Formula  Space group  Functional  Formation energy difference (RPA − DFT) [eV atom⁻¹]
Bi2Ga4O9  Pbam  derived from r²SCAN and from the RPA on formation and cohesion (on r²SCAN's orbitals)  -0.039